First-principles data

CdZn₄Te₅ (P3m1) by derived from AMSET without the carriers' screening of phonons (r²SCAN's bands fitted to HSE06's, with spin-orbit coupling), and from the phonons' Boltzmann equation (r²SCAN+rVV10) => figure of merit zT at 600 K and optimal electron doping, with κl scaled from its 300 K value 0.092
MgCd3Se4 (P-43m) by derived from AMSET without the carriers' screening of phonons (r²SCAN's bands fitted to HSE06's, with spin-orbit coupling), and from the phonons' Boltzmann equation (r²SCAN+rVV10) => figure of merit zT at 600 K and optimal electron doping, with κl scaled from its 300 K value 0.096
Rb₂Zn₅As₄ (Cmcm) by derived from AMSET without the carriers' screening of phonons (r²SCAN's bands fitted to HSE06's, with spin-orbit coupling), and from the phonons' Boltzmann equation (r²SCAN+rVV10) => figure of merit zT at 600 K and optimal electron doping, with κl scaled from its 300 K value 0.466